Simulation summary

GeSSe [P-3m1] by optB88-vdW => unit-cell volume 132.4 Å³, number of formula units Z 2
BaMo2O14P3 [Cc, monoclinic] by r²SCAN+U => cell volume V 1089 Å³, number of atoms in the cell 80
PdLa [Cmcm, orthorhombic] by PBEsol => conventional cell volume 196.2 Å³, number of formula units Z 4
ZnPd3Mg2 [P4/mmm, tetragonal] by PET-OMat-S (machine-learned potential) => cell volume (6 atoms) 93.51 Å³, volume per atom 15.58 Å³
VMoS4 [C2/m] by r²SCAN+D3(BJ) => cell volume V (Z = 4) 413.4 Å³
W8Nb3Ta [Cm, monoclinic] by PBEsol => volume of the unit cell 389.1 Å³, number of formula units Z 2, volume per atom 16.21 Å³
CuAlTe2 [I-42d] by HSEsol => unit-cell volume 428.8 Å³, number of formula units Z 4
Zn2CuBO4 [I-42m, tetragonal] by HSE06 => volume of the conventional unit cell 158.1 Å³, number of formula units Z 2